Task: estimate the r²SCAN result for zinc silicate phase II.
Answer: unit cell volume 316.8 Å³ and number of formula units Z 4

Task: estimate the GGA-PBEsol result for Al1 Co8 Nb2 Ni1 in P3m1, no. 156.
Answer: unit-cell volume (12 atoms) 139.2 Å³

Q: What does r²SCAN give for SmRu2Si2 in I4/mmm?
A: The cell volume V (10 atoms) is 169.4 Å³ and the volume per atom is 16.94 Å³.

Task: estimate the r²SCAN result for Ba2 F7 In1 in P4/mbm, no. 127.
Answer: volume of the unit cell (20 atoms) 379.8 Å³

Task: estimate the r²SCAN result for Mg1 Sr8 in I4/mmm, no. 139.
Answer: cell volume V 931.9 Å³ and number of atoms in the cell 18

Q: What does r²SCAN give for IrGa2 in Cmcm?
A: The conventional cell volume is 550.8 Å³ and the number of atoms in the cell is 36.

Q: What does MACE-MPA-0 (machine-learned potential) give for Sb1 Sc2 Se1 in R-3m, no. 166?
A: The unit cell volume (hexagonal axes) is 275.7 Å³ and the number of atoms in the cell is 12.

Task: estimate the r²SCAN result for Ir6 Mg5 Si1 in Immm, no. 71.
Answer: volume of the conventional unit cell 343.0 Å³ and number of formula units Z 2

Task: estimate the PET-OMat-S (machine-learned potential) result for Co1 Ti1 in R-3m, no. 166.
Answer: unit cell volume (hexagonal axes) 81.34 Å³ and number of atoms in the cell 6

Task: estimate the GGA-PBEsol result for Al1 F1 S1 in P4₂/mmc, no. 131.
Answer: cell volume (6 atoms) 84.48 Å³

Q: What does GGA-PBEsol give for YNi₂B₂C (yttrium nickel borocarbide) in I4/mmm, no. 139?
A: The volume of the conventional unit cell is 126.7 Å³ and the number of atoms in the cell is 12.

Q: What does r²SCAN give for PdAu3Sb6 in P3m1?
A: The unit cell volume is 245.3 Å³ and the number of formula units Z is 1.

Q: What does PET-OMat-S (machine-learned potential) give for Cu1 Ir3 La2 Zn4 in P-4m2, no. 115?
A: The cell volume V is 188.5 Å³, the number of formula units Z is 1 and the volume per atom is 18.85 Å³.

Task: estimate the GGA-PBEsol result for Al1 Ge1 Sc1 in Cmcm, no. 63.
Answer: unit-cell volume 210.7 Å³ and number of formula units Z 4

Task: estimate the GGA-PBEsol result for RuNbO4 in P-421m.
Answer: volume of the conventional unit cell 131.2 Å³, number of formula units Z 2 and volume per atom 10.93 Å³

Task: estimate the GGA-PBEsol result for Cu2AgZn4 in C2/m.
Answer: volume of the conventional unit cell 189.8 Å³, number of formula units Z 2 and volume per atom 13.55 Å³

Q: What does r²SCAN+D3(BJ) give for HfSnSe4 in P2/m?
A: The unit-cell volume (6 atoms) is 155.9 Å³.

Q: What does GGA-PBEsol give for C2 Hf3 Nb1 Si2 in P-6m2, no. 187?
A: The volume of the unit cell (Z = 2) is 236.7 Å³.

Task: estimate the GGA-PBEsol result for Ir2 Mn1 Ta1 in Pmmm, no. 47 (remark: not the ground state).
Answer: unit cell volume (4 atoms) 56.62 Å³ and volume per atom 14.15 Å³

Q: What does r²SCAN+rVV10 give for Sn3 Te4 in R-3m, no. 166?
A: The unit cell volume (hexagonal axes) is 670.5 Å³ and the number of formula units Z is 3.

Task: estimate the SevenNet-0 (machine-learned potential) result for Al2 Co1 Cu1 in P4/mmm, no. 123.
Answer: volume of the conventional unit cell 50.38 Å³, number of atoms in the cell 4 and volume per atom 12.59 Å³

Task: estimate the GGA-PBE result for As1 B6 N3 P2 in P31m, no. 157.
Answer: unit cell volume 110.1 Å³ and number of formula units Z 1

Q: What does r²SCAN give for Mo2 P1 Sb1 in P-6m2, no. 187?
A: The unit cell volume is 67.34 Å³, the number of formula units Z is 1 and the volume per atom is 16.83 Å³.

Q: What does GGA-PBEsol give for Ba2 Co1 Ge1 in Cm, no. 8?
A: The cell volume is 266.5 Å³ and the number of atoms in the cell is 8.